At the DFT-r2SCAN level, Mn₃CrMo₄ in P4/mmm (+2% isotropic strain within the (001) plane) (remark: doubtful) shows a mean atomic volume of 14 Å^3/atom. At the r2SCAN+U+rVV10 level, Cs2LiCu2Br6 in C2/m shows a mean atomic volume of 30 Å^3/atom.